First-principles data

Q: What does r2SCAN give for Na3OI (Pnma)?
A: The unit-cell volume is 462.2 Å³ and the number of atoms in the cell is 20.

Task: estimate the r2SCAN result for orthorhombic Co1 Fe1 Gd1 Ni3 (Amm2, #38).
Answer: unit-cell volume (12 atoms) 166.8 Å³ and volume per atom 13.90 Å³

Task: estimate the GFN1-xTB (tight binding) result for rhombohedral C1 N1 Ti2 (R-3m, #166).
Answer: unit-cell volume (hexagonal axes) 114.3 Å³ and number of formula units Z 3

Task: estimate the PBE+D3 result for B2 ScIr (Pm-3m).
Answer: unit-cell volume 32.50 Å³ and number of atoms in the cell 2

Task: estimate the r²SCAN+U result for trigonal Ca1 O6 Pu1 Sc1 (P-31c, #163).
Answer: unit-cell volume 251.8 Å³ and number of atoms in the cell 18

Q: What does r2SCAN give for SrHfV2O8 (C2/m)?
A: The unit-cell volume (Z = 2) is 367.7 Å³.

Q: What does HSEsol give for monoclinic Ag4 Ca1 Sn1 Te4 (P2/m, #10)?
A: The unit-cell volume (Z = 1) is 266.3 Å³.

Q: What does MS0 give for cubic Mg4 Rb1 Sr1 (F-43m, #216)?
A: The unit-cell volume (24 atoms) is 816.3 Å³ and the volume per atom is 34.01 Å³.

Q: What does r2SCAN give for Re4As6S3 (R3m)?
A: The unit-cell volume (hexagonal axes, 39 atoms) is 734.8 Å³.

Task: estimate the PET-MAD-S 1.6 (machine-learned potential) result for trigonal Al1 B1 N2 (P3m1, #156).
Answer: unit-cell volume 32.82 Å³, number of formula units Z 1 and volume per atom 8.206 Å³

Task: estimate the r2SCAN result for tetragonal Hg3 Mg1 S4 (I-42m, #121).
Answer: unit-cell volume 401.9 Å³, number of formula units Z 2 and volume per atom 25.12 Å³

Task: estimate the r2SCAN result for hexagonal Sc3 Si3 Zr2 (P6_3/mcm, #193).
Answer: unit-cell volume 314.4 Å³ and number of atoms in the cell 16

Q: What does r2SCAN give for C15 ZrMo2 (Fd-3m, #227)?
A: The unit-cell volume is 438.5 Å³, the number of atoms in the cell is 24 and the volume per atom is 18.27 Å³.

Task: estimate the PET-MAD-S 1.6+D3(BJ) (machine-learned potential) result for trigonal Pd3 S8 V2 (P-3m1, #164) (remark: doubtful: it relaxed to a cell whose proportions differ from the given one's by over 8%).
Answer: unit-cell volume 279.8 Å³, number of formula units Z 1 and volume per atom 21.52 Å³

Task: estimate the PET-OMAD-S (machine-learned potential) result for PdTl2Br4Cl2 (I4/mmm).
Answer: unit-cell volume 489.1 Å³ and number of atoms in the cell 18

Q: What does PBEsol give for tetragonal Cu4 Ni1 Pd1 Zn6 (I4/mmm, #139)?
A: The unit-cell volume (24 atoms) is 298.7 Å³.